DFT results

Ni2PtAg3Bi6 [R-3, rhombohedral] by PBEsol+DMFT → largest local d moment surviving at long times in the paramagnet 0.047 μB, max. instantaneous d moment 0.956 μB, mass enhancement m*/m 1.102
FePt2Ge [Fm-3m, cubic] by PBEsol+DMFT → largest local d moment surviving at long times in the paramagnet 2.726 μB, max. instantaneous d moment 2.867 μB
HfTi3MoS10 [P3m1], on the lattice of HfTi3MoSe10 by PBEsol+DMFT → largest local d moment surviving at long times in the paramagnet 0.423 μB, max. instantaneous d moment 1.914 μB, mass enhancement m*/m 1.391
ScIrCoGe [F-43m, cubic], at 15 gigapascals by PBEsol+DMFT → largest local d moment surviving at long times in the paramagnet 0.707 μB, max. instantaneous d moment 1.484 μB, mass enhancement m*/m 2.237
NiMoP2 [P63/mmc] by PBEsol+DMFT → largest local d moment surviving at long times in the paramagnet 0.057 μB, max. instantaneous d moment 1.727 μB, mass enhancement m*/m 1.121
Co2HfSi2 [I4/mmm, tetragonal] by PBEsol+DMFT → largest local d moment surviving at long times in the paramagnet 0.116 μB, max. instantaneous d moment 1.347 μB, mass enhancement m*/m 1.227
GdMnSi [P4/nmm], +0.5% biaxial strain in the (100) plane by PBEsol+DMFT → largest local d moment surviving at long times in the paramagnet 1.948 μB, max. instantaneous d moment 2.625 μB
RhCuAl2 [Fm-3m] by PBEsol+DMFT → largest local d moment surviving at long times in the paramagnet 0.043 μB, max. instantaneous d moment 1.067 μB, mass enhancement m*/m 1.035
Lu2IrNi3 [R-3m, rhombohedral] by PBEsol+DMFT → largest local d moment surviving at long times in the paramagnet 0.101 μB, max. instantaneous d moment 1.038 μB, mass enhancement m*/m 1.349
CoRuAl [I4mm, tetragonal] by PBEsol+DMFT → largest local d moment surviving at long times in the paramagnet 0.700 μB, max. instantaneous d moment 1.546 μB, mass enhancement m*/m 1.891
HfTaNb [Imma, orthorhombic] by PBEsol+DMFT → largest local d moment surviving at long times in the paramagnet 0.147 μB, max. instantaneous d moment 1.736 μB, mass enhancement m*/m 1.033
Ta4V2FeRu [P4/mmm, tetragonal], (2+2) SL by PBEsol+DMFT → largest local d moment surviving at long times in the paramagnet 0.331 μB, max. instantaneous d moment 1.833 μB, mass enhancement m*/m 1.286
Sn3Ni2 [P-3m1] by PBEsol+DMFT → largest local d moment surviving at long times in the paramagnet 0.044 μB, max. instantaneous d moment 0.947 μB, mass enhancement m*/m 1.175
Sr3Cu2Fe2O5S2 [I4/mmm, tetragonal], +2% isotropic strain within the (001) plane by PBEsol+DMFT → largest local d moment surviving at long times in the paramagnet 4.657 μB, max. instantaneous d moment 4.689 μB
VAu [P4/mmm, tetragonal] by PBEsol+DMFT → largest local d moment surviving at long times in the paramagnet 1.159 μB, max. instantaneous d moment 2.276 μB, mass enhancement m*/m 2.135
MnHgSe2 [R-3m], (11-20) surface, 5.0 Å film by PBEsol+DMFT → largest local d moment surviving at long times in the paramagnet 3.621 μB, max. instantaneous d moment 3.796 μB
FeCo2Pt2Pd3 [P4/nmm, tetragonal], (2+2) SL by PBEsol+DMFT → largest local d moment surviving at long times in the paramagnet 2.774 μB, max. instantaneous d moment 2.940 μB
Sr2Ru4Ge2AsP [Amm2, orthorhombic] by PBEsol+DMFT → largest local d moment surviving at long times in the paramagnet 0.076 μB, max. instantaneous d moment 1.431 μB, mass enhancement m*/m 1.114
NiPt3Se4 [Fmmm, orthorhombic], in the unit cell of NiPt3S4 by PBEsol+DMFT → largest local d moment surviving at long times in the paramagnet 0.024 μB, max. instantaneous d moment 0.929 μB, mass enhancement m*/m 1.074
Co3Pt2Ni [P3m1], on the lattice of Ru3Pt2Ni by PBEsol+DMFT → largest local d moment surviving at long times in the paramagnet 1.730 μB, max. instantaneous d moment 1.949 μB, mass enhancement m*/m 3.715
LaCo5Al2 [I4/mmm, tetragonal] by PBEsol+DMFT → largest local d moment surviving at long times in the paramagnet 1.242 μB, max. instantaneous d moment 1.704 μB, mass enhancement m*/m 2.974